Task: estimate the r2SCAN+D3(BJ) result for InAl4Sb5 [I-4m2].
Answer: unit-cell volume (20 atoms) 601.6 Å³

Q: What does HSE06+D3 give for SnAg2TeSe2 [Cmc21]?
A: The unit-cell volume is 680.2 Å³ and the number of formula units Z is 4.

Q: What does r2SCAN+D3(BJ)-ATM give for Ba3SrAsBiO [Imm2]?
A: The unit-cell volume (Z = 2) is 470.1 Å³.

Q: What does r2SCAN give for Ca2CrTaO6 [C2/m]?
A: The unit-cell volume is 232.1 Å³, the number of atoms in the cell is 20 and the volume per atom is 11.60 Å³.

Q: What does r2SCAN give for VNiSrBaO6 [F-43m]?
A: The unit-cell volume is 469.8 Å³ and the number of atoms in the cell is 40.

Q: What does PBE give for CoNi3Si8 [Cmmm]?
A: The unit-cell volume (24 atoms) is 316.1 Å³.

Q: What does HSE06+D3 give for SrLiSb [Pnma]?
A: The unit-cell volume (12 atoms) is 304.0 Å³.

Q: What does LAK give for Co2Al5 [P63/mmc]?
A: The unit-cell volume is 383.9 Å³ and the number of formula units Z is 4.

Task: estimate the r2SCAN result for WSi2N4 [P-6m2].
Answer: unit-cell volume 78.96 Å³, number of atoms in the cell 7 and volume per atom 11.28 Å³

Task: estimate the r2SCAN result for BaZnGa2Sn [Imm2].
Answer: unit-cell volume (Z = 2) 240.5 Å³ and volume per atom 24.05 Å³

Task: estimate the PBE+D3(BJ) result for ordered W0.5Mo0.5S2 [Pm].
Answer: unit-cell volume 103.6 Å³, number of atoms in the cell 6 and volume per atom 17.27 Å³

Task: estimate the WC result for bcc tungsten.
Answer: unit-cell volume 31.62 Å³ and number of atoms in the cell 2